DFT results

Calculations on ordered In₀.₅Al₀.₅N in R-3m, rhombohedral (under +1.12% shear between [1-100] and [0001]) with DFT (LDA) (remark: doubtful) yield a direction-averaged hole mass mh (harmonic mean) of 0.664 mₑ. Calculations on lithium magnesium nitride in F-43m, cubic with vdW-DF3-opt2 yield a formation energy from the elements of -0.79 eV atom⁻¹.